Simulation summary

Crystal, Space group, Functional, Remark, Result
InBiCa2O6, P21/c, r2SCAN meta-GGA, -, mean Bader charge on calcium atoms 1.61 e; mean Bader charge on bismuth atoms 2.58 e; mean Bader charge on indium atoms 1.98 e; mean Bader charge on oxygen atoms -1.30 e
cubic TaC(100)/cubic CaS(100) contact, -, r²SCAN+rVV10 with HSE06 band edges, this method failed a lab check: a barrier's change between two metals on one substrate, barrier height ΦBn 0.94 eV; barrier height ΦBp 2.45 eV
Nb2ScB6 (10-12), P6/mmm, r2SCAN meta-GGA, -, specific surface energy 2.89 J/m^2
rock-salt AgBr, Fm-3m, r²SCAN+rVV10, -, net magnetization 0.00 μ_B/atom
Al3ScInSb5, Imm2, DFT (PBEsol), doubtful, electron band mass 0.14 m₀
C13H9FO3, P-1, r²SCAN+rVV10, -, 2p orbital population per C atom (occupied states) 2.7; occupied C 2p band center relative to the valence band maximum -5.00 eV; 1s orbital population per H atom (occupied states) 0.7; occupied H 1s band center relative to the valence band maximum -6.15 eV; 2p orbital population per O atom (occupied states) 4.6; occupied O 2p band center relative to the valence band maximum -4.59 eV
TaPt6Cu, P4/mmm, r2SCAN meta-GGA, -, σ_abs/V for a small spherical nanoparticle in water at λ = 400–700 nm 9.0 μm²/μm³; σ_abs/V for a small spherical nanoparticle in water at λ = 700–1350 nm 3.3 μm²/μm³
Nb4SiSe8, R3m, r2SCAN meta-GGA, -, mean Bader charge on niobium atoms 1.34 e; mean Bader charge on silicon atoms 1.88 e; mean Bader charge on selenium atoms -0.91 e
Ba3Si5, P-62m, HSE06 hybrid DFT, -, lowest zone-center optical phonon frequency (negative if imaginary) 85.06 cm⁻¹
MnZnF6, R-3, r²SCAN+U, -, magnitude of the Mn quadrupole coupling constant 1.56 MHz; highest NQR transition frequency for Mn 0.469 MHz; electric field gradient (EFG) Vzz at fluorine nuclei 16.1 ×10²¹ V/m²; F quadrupolar asymmetry parameter ηQ 0.21
RbIn2TlSe4, P-6m2, WC, doubtful: the result may owe much to the strain of another method's geometry, electron band mass 0.11 m₀
HfSiO4(100) with a Re(0001) overlayer, -, r²SCAN+rVV10, -, interfacial distance 2.08 angstrom